r2SCAN predicts that Hf2ZrO (Pnna) has a volume of 17 Å³ per atom.
r2SCAN gives La2NiPdZn4 (Amm2) a volume of 19 Å³ per atom.
SevenNet-0 (machine-learned potential) gives RhNiAgIn3 (Amm2) (+2% isotropic strain within the (001) plane) a volume of 18 Å³ per atom.
PET-MAD-S 1.6 (machine-learned potential) predicts that Li2CaSiSe4 (I-4) has a volume of 26 Å³ per atom.